Computed values

At the MS-PBEl level, Sc2Cu2Zn in Immm shows a mean density of states in a window of roughly ±0.2 eV centred on E_F of 0.763 states/eV per atom.
At the LDA (VWN) level, the palladium zirconium fluoride PdZrF6 in No. 148 (at a pressure of 4.5 GPa) shows a mean density of states in a window of roughly ±0.2 eV centred on E_F of 1.074 states/eV per atom.